{"formula": "Sc₃Fe₃GaGe₂", "sg": "P6̄2m", "xc": "DFT (r2SCAN)", "volume of the conventional unit cell (Z = 1) [Å³]": 148.1, "volume per atom [Å³]": 16.46}
{"formula": "MgNi₂O₃(O₂)", "sg": "Cmcm", "xc": "DFT (r2SCAN)", "volume of the unit cell [Å³]": 407.4, "number of atoms in the cell": 32}
{"formula": "TiIrCoCu", "sg": "F4̄3m", "xc": "DFT (PBEsol)", "unit cell volume [Å³]": 203.2, "number of formula units Z": 4}
{"formula": "B3 BeSe", "xc": "DFT (r2SCAN)", "cell volume [Å³]": 138.0, "number of formula units Z": 4}
{"formula": "Pb₆ZnSe₇", "sg": "I4/mmm", "xc": "hybrid DFT (HSE06)", "unit cell volume (Z = 2) [Å³]": 799.6}
{"formula": "VRu₃Te₆", "sg": "R3̄", "xc": "hybrid DFT (HSE06)", "unit-cell volume (hexagonal axes) [Å³]": 658.4, "number of formula units Z": 3, "volume per atom [Å³]": 21.95}
{"formula": "Y₂Al", "sg": "I4/mcm", "xc": "DFT (r2SCAN)", "unit cell volume (Z = 4) [Å³]": 339.5, "volume per atom [Å³]": 28.30}
{"formula": "Zn2F3I", "sg": "Cm", "xc": "PET-MAD-S 1.6+D3(BJ) (machine-learned potential)", "unit cell volume (12 atoms) [Å³]": 260.9}
{"formula": "GeSc₂Te₄", "sg": "I4̄m2", "xc": "PET-MAD-S 1.6 (machine-learned potential)", "unit cell volume [Å³]": 413.4, "number of formula units Z": 2}
{"formula": "Ta₃NbNi₄Si₄", "sg": "Pm", "xc": "SevenNet-l3i5 (machine-learned potential)", "unit-cell volume [Å³]": 162.8, "number of formula units Z": 1}
{"formula": "YScZr₆Cu₄", "sg": "I4mm", "xc": "DFT (r2SCAN)", "unit-cell volume [Å³]": 477.2, "number of atoms in the cell": 24}
{"formula": "BaCa₂SnBr₈", "sg": "P2/m", "xc": "r²SCAN+rVV10", "cell volume V [Å³]": 422.6, "number of atoms in the cell": 12}
{"formula": "Cu₄Bi₂O", "sg": "Cmcm", "xc": "r²SCAN+rVV10", "cell volume V (Z = 4) [Å³]": 456.4, "volume per atom [Å³]": 16.30}
{"formula": "TiNb₂", "sg": "Cmcm", "xc": "PET-OMat-S (machine-learned potential)", "unit-cell volume [Å³]": 214.8, "number of atoms in the cell": 12}
{"formula": "Hf2Ta2CN3", "sg": "P-3m1", "xc": "PET-OMat-S (machine-learned potential)", "cell volume [Å³]": 90.30, "number of atoms in the cell": 8}
{"formula": "Sc2Co", "sg": "I4/mcm", "xc": "DFT (PBEsol)", "cell volume [Å³]": 214.2, "number of atoms in the cell": 12}